Simulation summary

Formula  Space group  Functional  Result
BaMgPd2In4  Amm2, orthorhombic  DFT (r2SCAN)  optical dielectric constant (real part, 633 nm) -8.7; optical dielectric constant (imaginary part, 633 nm) 20
RbK2AmV2O8  P-3m1, trigonal  DFT (r2SCAN)  density-of-states mass of conduction electrons 8.7 m_e; effective conduction band density of states (300 K) 6.4e+20 cm^-3; energy distance to the next-lowest conduction band with the same spin orientation 0.96 eV; ΔE from CBM to opposite-spin CBM 1.16 eV; hole effective mass mp* 6.6 m_e; density-of-states mass md* for holes 13 m_e